DFT results

ScCr2Co in P4/nmm by r2SCAN meta-GGA => cell volume V 232.8 Å³, number of atoms in the cell 16
GaAlAsSb in Pmm2 by PET-OMat-S (machine-learned potential) => cell volume V 107.3 Å³, number of atoms in the cell 4, volume per atom 26.82 Å³
CuYSn in P63mc by PET-OMAD-S (machine-learned potential) => cell volume V (6 atoms) 124.7 Å³
MnNi9Ga2 in P4/mmm by r2SCAN meta-GGA => cell volume V (Z = 1) 133.3 Å³
HfSi in Cmcm by r2SCAN meta-GGA => cell volume V (Z = 4) 135.0 Å³
ErGeH in Cmcm by r²SCAN+rVV10 => cell volume V 176.8 Å³, number of atoms in the cell 12
Sc5Zn in C2/m by r2SCAN meta-GGA => cell volume V (12 atoms) 275.6 Å³
TaMoSi2P2 in P4mm by DFT (PBEsol) => cell volume V 86.32 Å³, number of atoms in the cell 6
Ca2Pd4In3 in Cmce by r2SCAN meta-GGA => cell volume V (36 atoms) 743.8 Å³
BaLaTi2O6 in Fm-3m by r²SCAN+U => cell volume V 501.2 Å³, number of formula units Z 4
K2PtTe2 in Immm by optB86b-vdW => cell volume V 318.9 Å³, number of atoms in the cell 10
RuAu7 in I4/mmm by DFT (PBEsol) => cell volume V 265.2 Å³, number of formula units Z 2